Compound & Symmetry & Method & Negative of the ratio of the real to the imaginary part of the permittivity at 633 nm & Solar-weighted absorptance of an optically thick sample [%] & Visible light transmittance of a 10 nm film [%] & Energy width ΔE of the hyperbolic window [eV] & Mean interband ε″ (800–2500 nm) \\
\hline
LaMgTl & P-62m & r2SCAN & 0.18 & 40 & 19 & 0.00 & 36 \\